HSE06 gives the La_Hf–F_i complex in monoclinic hafnium dioxide (P21/c, #14) (remark: F_i can rearrange into a lower defect) a binding energy of the complex for La_Hf^{-} + F_i^{-} → (La_Hf–F_i)^{2-} (energy released on pairing) of 0.54 eV.

r2SCAN predicts that the Si_Zr–V_O complex in baddeleyite (zirconium oxide) has a binding energy of the complex for Si_Zr^{0} + V_O^{2+} → (Si_Zr–V_O)^{2+} (energy released on pairing) of 1.14 eV, a binding energy of the complex for Si_Zr^{0} + V_O^{0} → (Si_Zr–V_O)^{0} (energy released on pairing) of 0.69 eV and a binding energy of the complex for Si_Zr^{-} + V_O^{0} → (Si_Zr–V_O)^{-} (energy released on pairing) of 0.94 eV.